With r2SCAN+rVV10, we obtain for cubic C(111) on top of face-centered cubic Al(111) (remark: an idealized interface; this method failed its lab check) a frozen-ion A/C of the interface of -2.5 m²/F and a frozen-ion interfacial contribution to the equivalent oxide thickness of -0.9 Å.